Calculated properties

LaIrGa2 in Cmcm
functional: r²SCAN
total spin moment: 0.00 μB per formula unit

orthorhombic MoVO3F2 in Cmcm, no. 63
functional: r²SCAN
remark: another spin order may be lower
total spin moment: 3.00 μB per formula unit

orthorhombic gadolinium hafnium oxide Gd2HfO5 in Cmcm, no. 63
functional: r²SCAN
total spin moment: 0.00 μB per formula unit

tetragonal (S4N4)(SF2)4 in I-4, no. 82
functional: PBE+D3
total spin moment: 0.00 μB per formula unit

tetragonal potassium yttrium tetrafluoride (KYF4) in I41/amd, no. 141
functional: PBE
total spin moment: 0.00 μB per formula unit

rhombohedral gadolinium nickel cobalt oxide Gd2NiCoO6 in R-3, no. 148
functional: r²SCAN+U
remark: the magnetic order is undecided
total spin moment: 17.0 μB per formula unit

tetragonal iron titanium tantalum oxide FeTiTaO6 in P42nm, no. 102
functional: r²SCAN+U
total spin moment: 0.00 μB per formula unit

orthorhombic platinum tin sulfide PtSnS in Pmn21, no. 31
functional: r²SCANh
total spin moment: 0.00 μB per formula unit

hexagonal vanadium iron germanide VFe6Ge6 in P6/mmm, no. 191
functional: PBE
total spin moment: 0.00 μB per formula unit

triclinic palladium telluride Pd13Te2 in P-1, no. 2
functional: r²SCAN
total spin moment: 0.00 μB per formula unit

Cr3S4-type FeTi2S4 in C2/m
functional: r²SCAN
total spin moment: 2.15 μB per formula unit

monoclinic MgMnGe2O6 in C2/c, no. 15
functional: r²SCAN+U
total spin moment: 0.00 μB per formula unit

triclinic lutetium aluminum technetium oxide Lu17Al6TcO36 in P1, no. 1
functional: PBE0
remark: the magnetic order is undecided
total spin moment: 2.00 μB per formula unit

pyrite-type NiSe2 in Pa-3
functional: HSE06
remark: in its own antiferromagnetic order
total spin moment: 0.00 μB per formula unit

Sc2TiO5 in P21/m
functional: HSE06
total spin moment: 0.00 μB per formula unit

C14 Laves phase TaFe2
functional: PBEsol
total spin moment: 0.41 μB per formula unit

rhombohedral Ba2PbSbO6 in R-3, no. 148
functional: r²SCAN
total spin moment: 0.00 μB per formula unit

Sm23Mg4Pt7 in P63mc
functional: r²SCAN
remark: 4f moments left out
total spin moment: 1.57 μB per formula unit

orthorhombic lead zirconium sulfide PbZrS3 in Pnma, no. 62
functional: r²SCAN+rVV10
total spin moment: 0.00 μB per formula unit

tetragonal copper chloride Cu3Cl4 in I-42m, no. 121
functional: r²SCAN
total spin moment: 0.99 μB per formula unit

hexagonal praseodymium iridium boride PrIr3B2 in P6/mmm, no. 191
functional: r²SCAN
remark: 4f moments left out
total spin moment: 0.00 μB per formula unit

trigonal niobium vanadium selenide Nb3VSe8 in P3m1, no. 156
functional: HSEsol
remark: another spin order may be lower
total spin moment: 3.74 μB per formula unit

monoclinic barium calcium copper sulfide BaCaCuS3 in C2/m, no. 12
functional: r²SCAN
total spin moment: 0.00 μB per formula unit

cubic TmPt2 intermetallic in Fd-3m, no. 227
functional: HSE06
remark: 4f moments left out
total spin moment: 0.2 μB per formula unit

rhombohedral cadmium(II) sulfide (CdS) in R-3m, no. 166
functional: HSE06+D3
total spin moment: 0.00 μB per formula unit

FeI3O9 in P63
functional: r²SCAN
remark: not the ground state
total spin moment: 5.00 μB per formula unit

BaNbO2N in Pmc21
functional: r²SCANh
total spin moment: 0.00 μB per formula unit

orthorhombic yttrium rhenium boride YReB4 in Pbam, no. 55
functional: r²SCAN
total spin moment: 0.00 μB per formula unit

monoclinic zirconium niobium carbide ZrNb5C5 in C2/m, no. 12
functional: r²SCAN
total spin moment: 0.00 μB per formula unit

rhombohedral iron palladium (FePd) in R-3m, no. 166
functional: LDA
total spin moment: 3.23 μB per formula unit

cubic MnGa4 intermetallic in Im-3m, no. 229
functional: rev-vdW-DF2
remark: in its own antiferromagnetic order
total spin moment: 0.00 μB per formula unit

PbThF6 in P-6m2
functional: r²SCAN+rVV10
total spin moment: 0.00 μB per formula unit